Computed values

## P63/mmc Hf(0001) on P-4m2 Ga2AsP(112) [zincblende (110)]
r2SCAN+rVV10 with HSE06 band edges results
remark: this method failed a lab check: a barrier's change between two metals on one substrate
electron barrier: 0.726 eV
hole barrier: 1.03 eV

## TiH₂/AlGaAs₂(001) stack
r2SCAN with HSE06 band edges results
remark: this method failed its lab check
electron barrier: 0.82 eV
hole barrier: 0.92 eV